Calculations on MoBeGa2 (I4/mmm, no. 139) with anisotropic Eliashberg theory in r2SCAN yield an anisotropic Migdal–Eliashberg critical temperature T_c calculated with r²SCAN of 0.0 K. Calculations on Y2ON (R-3m) with anisotropic Eliashberg theory in r2SCAN yield an anisotropic Migdal–Eliashberg critical temperature T_c calculated with r²SCAN of 1.1 K. With anisotropic Eliashberg theory in r2SCAN, we obtain for Ir2As (Fm-3m, no. 225) an anisotropic Migdal–Eliashberg critical temperature T_c calculated with r²SCAN of 0.0 K. With anisotropic Eliashberg theory in r2SCAN, we obtain for Ba2AgO2Cl2 (I4/mmm, no. 139) an anisotropic Migdal–Eliashberg critical temperature T_c calculated with r²SCAN of 0.0 K.